DFT results

With r2SCAN+rVV10, we obtain for a-(SnO₂)₀.₄₈₄(HfO₂)₀.₃₁₆(ZnO)₀.₁₄₇(In₂O₃)₀.₀₅₃ (remark: a learned potential made the glass) a mass density ρm of 7.391 g/cm³, a Young's modulus (Y) of 122.793 GPa, an average cation coordination number of 5.771, an average bond length of 2.079 angstrom and a formation energy relative to the pure elements of -2.347 eV per atom.
With r2SCAN+U, we obtain for CaMnSnO4 (Imma) (at 300 K) a frequency at 50% cumulative lattice thermal conductivity for 100 nm grains of 75 cm⁻¹ and a frequency at 90% cumulative lattice thermal conductivity for 100 nm grains of 248 cm⁻¹.
With r2SCAN with HSE06 band edges, we obtain for Si_Ti in TiSi₂O₆ (C2/c) a number of unpaired electrons (q = +1) of 1 and a number of unpaired electrons (q = 0) of 0.00.
Calculations on Se on Zn's site in CdZnSe2 (P-4m2) with HSE06 hybrid DFT (remark: further charges may be stable) yield a (+2/+1) double donor level above the valence band of 0.09 eV, a (+2/+1) double donor level below the conduction band of 1.75 eV, a (+1/0) donor level above the valence band of 0.44 eV, a (+1/0) donor level below the conduction band of 1.40 eV, a (0/-2) transition level above the valence band of 1.62 eV and a (0/-2) transition level below the conduction band of 0.22 eV.
With r2SCAN meta-GGA, we obtain for HfTiMnIr intermetallic (F4̄3m) a reflectance at 450 nm of 63 %, a reflectance at 550 nm of 58 %, a reflectance at 633 nm of 57 % and a reflectance at 650 nm of 57 %.
With r2SCAN+U, we obtain for FrMnF₃ (francium manganese fluoride) (R3̄m) a volume per atom of 19 Å³/atom.
With r2SCAN meta-GGA, we obtain for MgRu₄Si₃ (magnesium ruthenium silicide) (P4/mmm) (remark: metallic, and in good metals electrons carry most of the heat) a B/G of 1.94, a vl of 6.99 km s⁻¹, a S-wave velocity VS of 3.86 km s⁻¹, an average elastic wave velocity vm of 4.30 km s⁻¹, a Debye temp. of 549 K and a lower limit of lattice thermal conductivity of 1.5 W m⁻¹ K⁻¹.
Calculations on Fe₃Sn intermetallic (P6₃/mmc) (+1% biaxial strain in the (10-10) plane) with HSE06 hybrid DFT yield a theoretical E_gap of 0.0 eV.
Calculations on Sr2Cd3O5 (Immm) with DFT-LDA yield a D(E) averaged from about 0.2 eV below to about 0.2 eV above EF of 0.092 states/eV per atom.
With r2SCAN meta-GGA, we obtain for CdHfN₂ (cadmium hafnium nitride) (P3m1) a mass per unit volume of 9.708 g/cm³, a nearest-neighbor distance averaged over all atoms of 2.179 angstrom, an a of 3.311 angstrom, a unit-cell edge length c of 5.745 angstrom and a ⟨dNN⟩ (Cd site, 4-fold coordination) of 2.299 angstrom.
With r2SCAN+rVV10, we obtain for C₈H₁₈Br₄Si₂ (P1̄) a compression modulus of 10 GPa.
With r2SCAN+U and HSE06, we obtain for CaMn3(CO3)4 (R32) (remark: has imaginary modes) an ε∞ of 2.88, an optical index n of 1.70, a birefringence of 0.194, a R (below Eg) of 0.067, an electronic polarisability of 20.3 Å³ per formula unit and an ωLO,max of 1591 cm⁻¹.
With r2SCAN+rVV10, we obtain for TeSe (Cmcm) a density of states at the Fermi energy of 0.52 per eV per atom.
With r2SCAN with HSE06 band edges, we obtain for F_O in lanthanum pyrosilicate (La₂Si₂O₇) (P1) (site 1a at 0.64 0.04 0.01, in the growth that favours it most) (remark: further charges may be stable) an E_form (EF at midgap) of -0.05 eV.
With PBE0, we obtain for indium pyrosilicate (In₂Si₂O₇) (C2/m) a total (electronic + ionic) dielectric constant of 9.
With r2SCAN with HSE06 band edges, we obtain for F_S in K₃VO₃S (P2₁/m) a zero-phonon transition energy for hole capture by the q = 0 defect of 3.11 eV, an E_rel (h⁺ capture at q = 0) of 1.39 eV, an average phonon energy for hole capture in charge state 0 of 63 meV, a Huang–Rhys factor S (lower bound, hole capture, q = 0) of 22.2, a classical energy barrier for hole capture by multiphonon emission at charge 0 of 0.53 eV and a free-to-bound emission peak (radiative hole capture, initial q = 0) of 1.72 eV.
Calculations on I_Te in IrSbTe (P2₁3) with r2SCAN with HSE06 band edges (remark: further charges may be stable) yield a (+1/0) donor level above the valence band of 1.23 eV and a (+1/0) donor level below the conduction band of 0.03 eV.
With HSE06 hybrid DFT, we obtain for AcAsS (Pnma) a theoretical E_gap of 1.0 eV.
Calculations on ordered LaInTe₀.₅Se₁.₅ (Pm) with DFT (PBEsol) yield a compression modulus of 61 GPa.
With r2SCAN+U, we obtain for RaCu2O4 (Cmmm) a κph,a (300 K, r2SCAN+U BTE) of 24.74 W m⁻¹ K⁻¹, a b-axis lattice thermal conductivity κl at room temperature from Boltzmann transport theory at the r²SCAN+U level of 3.63 W m⁻¹ K⁻¹, a c-axis lattice thermal conductivity at room temperature from the Boltzmann transport equation with r2SCAN+U of 4.79 W m⁻¹ K⁻¹, a lattice thermal conductivity along the most conductive direction at room temperature (BTE, r2SCAN+U) of 24.74 W m⁻¹ K⁻¹, a phonon mean free path at 50% cumulative lattice thermal conductivity at room temperature (BTE, r2SCAN+U) of 14.3 nm and a κl,avg (300 K, isotopically pure, BTE, r²SCAN+U) of 11.18 W m⁻¹ K⁻¹.
With DFT-LDA, we obtain for Te (R-3) (at 1.5 GPa) (remark: doubtful: the gap is so narrow that the bands may be inverted) an average electron effective mass of 0.11 m₀. In experiments on Te (P3121) at ambient pressure, the electron mass is 0.08 m_e (density-of-states).
With DFT-LDA, we obtain for Au2ZnGa2 (P-3m1) (on the lattice of Pt2ZnGa2) a theoretical E_gap of 0.0 eV.
With PET-OMat-S (machine-learned potential), we obtain for rubidium cyanamide (Rb₂CN₂) (C2/m) a formation energy from the elements of -0.5 eV per atom.
With PET-OMAD-S (machine-learned potential), we obtain for GaB₃N₃As (R3m) (on the lattice of AlB3N3As) a minimum optical phonon frequency ω_min at the Γ point (imaginary modes negative) of 102.4 cm⁻¹.